Computed values

According to r²SCAN, SrAg₂Si₂ [I4/mmm, tetragonal] has an electrons part of heat capacity of 1.0 J/(mol K).